{"compound": "Nb6VRu", "space_group": "I4/mmm", "method": "r2SCAN", "Nb 4d electron count per atom (filled states)": 4.2, "occupied Nb 4d band centre relative to EF [eV]": -1.94, "V 3d electron count per atom (filled states)": 3.9, "occupied V 3d band centre relative to EF [eV]": -1.29, "Ru 4d electron count per atom (filled states)": 7.2, "occupied Ru 4d band centre relative to EF [eV]": -2.89}
{"compound": "KIn4S5Cl", "space_group": "P21/m", "method": "r2SCAN", "K 3p electron count per atom (filled states)": 6.0, "occupied K 3p band centre relative to the VBM [eV]": -13.11, "In 5s electron count per atom (filled states)": 1.0, "occupied In 5s band centre relative to the VBM [eV]": -5.38, "In 5p electron count per atom (filled states)": 1.5, "S 3p electron count per atom (filled states)": 4.7}
{"compound": "Mn2Pt8Zn", "space_group": "C2/m", "method": "r2SCAN", "Mn 3d electron count per atom (filled states)": 5.5, "occupied Mn 3d band centre relative to EF [eV]": -3.13, "Pt 5d electron count per atom (filled states)": 9.1, "occupied Pt 5d band centre relative to EF [eV]": -3.41, "Zn 3d electron count per atom (filled states)": 10, "occupied Zn 3d band centre relative to EF [eV]": -7.31}
{"compound": "Ti3AuGa2", "space_group": "P4/mmm", "method": "r2SCAN", "Ti 3d electron count per atom (filled states)": 3.0, "occupied Ti 3d band centre relative to EF [eV]": -1.53, "Au 5d electron count per atom (filled states)": 9.6, "occupied Au 5d band centre relative to EF [eV]": -5.31, "Ga 4s electron count per atom (filled states)": 1.1, "occupied Ga 4s band centre relative to EF [eV]": -6.95}
{"compound": "Pd3BiP", "space_group": "Imma", "method": "r2SCAN", "P 3p electron count per atom (filled states)": 3.6, "occupied P 3p band centre relative to EF [eV]": -4.69}
{"compound": "Zr4Zn3", "space_group": "P6/mmm", "method": "r2SCAN", "Zr 4d electron count per atom (filled states)": 3.3, "occupied Zr 4d band centre relative to EF [eV]": -1.28, "Zn 3d electron count per atom (filled states)": 9.9, "occupied Zn 3d band centre relative to EF [eV]": -7.06}
{"compound": "MgPt3In2", "space_group": "P2/m", "method": "r2SCAN", "Pt 5d electron count per atom (filled states)": 9.2, "occupied Pt 5d band centre relative to EF [eV]": -3.48, "In 5s electron count per atom (filled states)": 1.1, "occupied In 5s band centre relative to EF [eV]": -7.06, "In 5p electron count per atom (filled states)": 2.3, "occupied In 5p band centre relative to EF [eV]": -4.52}
{"compound": "AgB2S4O16", "space_group": "P-1", "method": "r2SCAN", "Ag 4d electron count per atom (filled states)": 9.4, "occupied Ag 4d band centre relative to the VBM [eV]": -2.28, "B 2p electron count per atom (filled states)": 1.1, "occupied B 2p band centre relative to the VBM [eV]": -8.07, "S 3p electron count per atom (filled states)": 1.3, "occupied S 3p band centre relative to the VBM [eV]": -6.76}